Simulation summary

| Formula | Space group | Functional | Unit cell volume [Å³] | Number of formula units Z |
|---|---|---|---|---|
| Sb4Te3Se3 | Cm | r²SCAN+rVV10 | 604.0 | 2 |